Simulation summary

At the r2SCANh level, Sr₁₅ZnGe₁₆O₄₈ (space group I4mm, #107) (non-spin-polarized) shows a formation energy per atom of -2.38 eV/atom.

At the GAM level, CaAg2In (space group P4/mmm) shows a formation energy per atom of -0.11 eV/atom.

According to r2SCANh, Ag2CdSiTeSe3 (space group P1) has a formation energy per atom of -0.43 eV/atom.

According to r2SCAN+rVV10, CsMg₄SbP₂ (space group P4/mmm, #123) has a formation energy per atom of -0.71 eV/atom.

According to DFT (r2SCAN), PtGeTe (space group Pca2₁, #29) has a formation energy per atom of -0.50 eV/atom.

According to DFT (r2SCAN), SrTcO₄F (space group C2/m, #12) has a formation energy per atom of -2.37 eV/atom.

According to r2SCAN+rVV10, SrAcAgSe₃ (strontium actinium silver selenide) (space group P2₁/m, #11) has a formation energy per atom of -1.78 eV/atom.

According to DFT (r2SCAN), shandite (Ni₃Pb₂S₂) has a formation energy per atom of -0.38 eV/atom.

At the DFT (r2SCAN) level, RbTl(H2PO4)2 (space group P21) shows a formation energy per atom of -1.81 eV/atom.

At the hybrid DFT (HSE06) level, TiTa₂ intermetallic (space group I4/mmm, #139) (remark: doubtful: it relaxed to a cell whose proportions differ from the given one's by over 8%) shows a formation energy per atom of 0.11 eV/atom.

At the r2SCAN+rVV10 level, SrGaBi₂ intermetallic (space group P4/mmm, #123) shows a formation energy per atom of -0.44 eV/atom.

At the DFT (r2SCAN) level, ordered Hg₀.₅Mg₀.₅S₀.₇₅Te₀.₂₅ (space group Cm, #8) shows a formation energy per atom of -0.79 eV/atom.

According to DFT (r2SCAN), CaAu₂Zn₂Ga intermetallic (space group P-3m1, #164) has a formation energy per atom of -0.42 eV/atom.

At the DFT (r2SCAN) level, Pd₄CuAl₅ intermetallic (space group P4/mmm, #123) shows a formation energy per atom of -0.76 eV/atom.

At the PET-OMAD-S (machine-learned potential) level, ordered In₀.₇₅Ga₀.₂₅N (space group P-43m, #215) shows a formation energy per atom of -0.13 eV/atom.

At the optB88-vdW level, Y2InS (space group R-3m) (remark: doubtful: it includes the strain energy of another functional's geometry) shows a formation energy per atom of -1.38 eV/atom.